Compound & Space group & Functional & Remark & Result \\
\hline
InSiTe & R-3m & r²SCAN+rVV10 & - & highest phonon frequency 420 cm-1; mean phonon frequency 173 cm-1; Debye temperature of the mean phonon frequency 331 K; widest phonon gap 37 cm-1; zero point energy 32.1 meV/atom; isochoric specific heat at 298 K 0.256 J/(g K) \\
ClCuO$_2$Sr$_2$ & #166 & r2SCAN meta-GGA & - & highest phonon frequency 694 cm-1; highest longitudinal phonon frequency at gamma 694 cm-1; mean phonon frequency 229 cm-1; Debye temperature of the mean phonon frequency 440 K; widest phonon gap 158 cm-1; zero point energy 42.7 meV/atom \\
CaCoF$_6$Mg & #163 & r²SCAN+U & - & highest phonon frequency 550 cm-1; highest longitudinal phonon frequency at gamma 550 cm-1; mean phonon frequency 281 cm-1; Debye temperature of the mean phonon frequency 539 K; widest phonon gap 0 cm-1; zero point energy 52.2 meV/atom \\
La2NiSnO6 & P21/c & r²SCAN+U & - & highest phonon frequency 649 cm-1; mean phonon frequency 304 cm-1; Debye temperature of the mean phonon frequency 583 K; widest phonon gap 29 cm-1; zero point energy 56.6 meV/atom; isochoric specific heat at 298 K 0.369 J/(g K) \\
anti-ReO3 copper(I) nitride & - & r2SCAN meta-GGA & may be too low, without LO-TO splitting & highest phonon frequency 668 cm-1 \\
CsO$_2$Sb & #15 & r2SCAN meta-GGA & - & highest phonon frequency 654 cm-1; highest longitudinal phonon frequency at gamma 654 cm-1; mean phonon frequency 244 cm-1; Debye temperature of the mean phonon frequency 469 K; widest phonon gap 60 cm-1; zero point energy 45.5 meV/atom \\